Simulation summary

Calculations on an orthorhombic distrontium germanide(100) slab (outermost layer Sr, subsurface Sr, from the bulk band edges) with r²SCAN yield a CBM depth below vacuum of 1.62 eV. Calculations on the (101) surface of Ti5Ru4Zn (P4/mmm) (9.0 Å film) with r2SCAN+rVV10 yield a work function Φ of 3.76 eV. With r²SCAN, we obtain for Ni8Pd (I4/mmm) a saturation magnetisation μ_0M_s of 0.75 T and a P(EF) of -76 %. Calculations on PdBiSb (F-43m) with r2SCAN+rVV10 yield a real part of the relative permittivity at 633 nm of -4.8 and an imaginary relative permittivity (2nk) at 633 nm of 19. Calculations on Ti2Pd9Al (P4/mmm) with r²SCAN yield a Fermi-level DOS projected onto Ti 3d orbitals (per eV per Ti atom) of 0.41, a Fermi-level DOS projected onto Pd 4d orbitals (per eV per Pd atom) of 0.27 and a Fermi-level DOS projected onto Al 3p orbitals (per eV per Al atom) of 0.10. Calculations on the (0001) surface of LaSi10 (P63/mmc) (ending in LaSi10 over LaSi10) with r²SCAN yield a mean of the two principal surface stresses (tension positive) of 0.5 N/m. With r2SCAN+rVV10, we obtain for Ca2TeSe (R-3m) a highest lattice vibrational frequency of 246 cm⁻¹, a zone-center wavenumber νLO of the highest longitudinal mode of 246 cm⁻¹, an average phonon wavenumber of 139 cm⁻¹, a TD derived from the average phonon frequency of 267 K, a largest gap in the vibrational density of states (VDOS) of 7 cm⁻¹ and a zero-point energy of 25.9 meV atom⁻¹. With r²SCAN, we obtain for HfCuIr2Co2Al2 (P-4m2) (+3% biaxial strain in the (001) plane) a mean atomic volume of 13.8 Å^3/atom.